Computed values

AM05 gives Fe3Ni3AlSb (Amm2) (remark: another spin order may be lower) a net moment of 6.38 μB per formula unit.

r2SCAN predicts that Na2P (P-6m2) (remark: the magnetic order is undecided) has a net moment of 0.32 μB per formula unit.

r2SCAN gives tetragonal Rb2K4O (I4/mmm, tetragonal) a net moment of 0.00 μB per formula unit.

r2SCAN gives orthorhombic ZnMoTeO6 (P2_12_12, orthorhombic) a net moment of 0.00 μB per formula unit.

LDA gives monoclinic Pb2Mn2STe3 (C2/m, monoclinic) (remark: not the ground state) a net moment of 9.98 μB per formula unit.

PBEsol predicts that monoclinic Ag10HgSb (C2, monoclinic) has a net moment of 0.00 μB per formula unit.

r2SCANh predicts that Cu16BeGa6ZrB8S32 (P-4) has a net moment of 0.00 μB per formula unit.

r2SCAN predicts that rhombohedral MgAl2Se4 (R-3m, rhombohedral) has a net moment of 0.00 μB per formula unit.